r2SCAN predicts that N on Se's site next to a vacancy of Se in 2H-WSe2 (P63/mmc) has an E(0/+) - E_VBM of 0.35 eV and an E(-/0) - E_VBM of 0.74 eV.